Simulation summary

Q: What does PET-OMat-S (machine-learned potential) give for Fe₂GeS₄ (Fd-3m)?
A: The volume of the unit cell (56 atoms) is 927.1 Å³.

Q: What does PBE give for CdMnO₂ (R-3m) (remark: not the ground state)?
A: The volume of the unit cell (hexagonal axes, Z = 3) is 148.6 Å³.

Q: What does PBE give for monoclinic AlNbO4 (C2/m)?
A: The volume of the unit cell (24 atoms) is 288.9 Å³.

Task: estimate the PET-OMat-S (machine-learned potential) result for RbGeBrI2 (Cm).
Answer: volume of the unit cell (10 atoms) 441.6 Å³ and volume per atom 44.16 Å³